Q: What does r2SCAN+rVV10 with HSE06 band edges give for the C(i) defect in Sc2CF2 in P-3m1, #164 (in the growth that favours it most)?
A: The E_form at the VBM (q = +1) is 1.61 eV, the E_form at the VBM (q = 0) is 2.59 eV and the E_form at the VBM (q = -1) is 3.89 eV.

Task: estimate the r2SCAN with HSE06 band edges result for the Se(S) defect in AgAlP2S6 in Fdd2, #43 (site 16b at 0.02 0.24 0.5, in the growth that favours it most) (remark: further charges may be stable).
Answer: E_form at the VBM (q = 0) 0.04 eV

Q: What does r2SCAN with HSE06 band edges give for the Mg(Ga) defect in GaVO4 in Cmcm, #63 (in the growth that favours it most) (remark: further charges may be stable)?
A: The E_form at the VBM (q = +1) is 2.16 eV, the E_form at the VBM (q = 0) is 2.16 eV and the E_form at the VBM (q = -1) is 2.85 eV.

Q: What does r2SCAN with HSE06 band edges give for the P(S) defect in MgMo3S4 in P-1, #2 (site 2i at 0.29 0.36 0.64, in the growth that favours it most) (remark: further charges may be stable)?
A: The E_form at the VBM (q = -1) is 2.06 eV.

Task: estimate the r2SCAN with HSE06 band edges result for the La(Sr) defect in Ba2SrO3 in Immm, #71 (in the growth that favours it most) (remark: further charges may be stable).
Answer: E_form at the VBM (q = +1) -3.48 eV and E_form at the VBM (q = 0) 0.06 eV

Q: What does r2SCAN+rVV10 with HSE06 band edges give for In vacancy in MgInAlTe4 in I-4 (in the growth that favours it most) (remark: further charges may be stable)?
A: The E_form at the VBM (q = +1) is 0.91 eV, the E_form at the VBM (q = 0) is 1.77 eV, the E_form at the VBM (q = -1) is 2.82 eV, the E_form at the VBM (q = -2) is 4.26 eV and the E_form at the VBM (q = -3) is 6.06 eV.

Q: What does r2SCAN with HSE06 band edges give for the S(Cl) defect in BaSbO2Cl in Cmcm, #63 (in the growth that favours it most)?
A: The E_form at the VBM (q = +1) is -0.07 eV, the E_form at the VBM (q = 0) is 0.92 eV and the E_form at the VBM (q = -1) is 2.17 eV.

Q: What does r2SCAN with HSE06 band edges give for the S(O) defect in ZrO2 in P42/nmc, #137 (in the growth that favours it most) (remark: further charges may be stable)?
A: The E_form at the VBM (q = +4) is -6.42 eV, the E_form at the VBM (q = +3) is -3.65 eV, the E_form at the VBM (q = +1) is 1.25 eV and the E_form at the VBM (q = 0) is 2.83 eV.

Q: What does r2SCAN+rVV10 with HSE06 band edges give for the F(Se) defect in Zn3TeSe2 in Cc, #9 (site 4a at 0.39 0.25 0.63, in the growth that favours it most)?
A: The E_form at the VBM (q = +1) is 0.33 eV, the E_form at the VBM (q = 0) is 2.35 eV and the E_form at the VBM (q = -1) is 3.35 eV.

Q: What does r2SCAN with HSE06 band edges give for Zr on Lu's site in Lu6WO12 in R-3 (in the growth that favours it most) (remark: further charges may be stable)?
A: The E_form at the VBM (q = +1) is -3.20 eV and the E_form at the VBM (q = 0) is 0.01 eV.

Q: What does r2SCAN with HSE06 band edges give for B vacancy in Ba2B4Se13 in P21/c (site 4e at 0.48 0.73 0.4, in the growth that favours it most) (remark: further charges may be stable)?
A: The E_form at the VBM (q = +2) is 1.50 eV, the E_form at the VBM (q = +1) is 0.78 eV, the E_form at the VBM (q = 0) is 1.47 eV, the E_form at the VBM (q = -1) is 2.53 eV, the E_form at the VBM (q = -2) is 4.25 eV and the E_form at the VBM (q = -3) is 6.54 eV.

Q: What does r2SCAN with HSE06 band edges give for P vacancy in CuPt-ordered InGaP2 in R3m (site 3a at 0 0 0.62, in the growth that favours it most)?
A: The E_form at the VBM (q = +3) is 1.44 eV, the E_form at the VBM (q = +1) is 0.79 eV, the E_form at the VBM (q = 0) is 1.66 eV, the E_form at the VBM (q = -1) is 2.69 eV, the E_form at the VBM (q = -2) is 4.45 eV and the E_form at the VBM (q = -3) is 6.30 eV.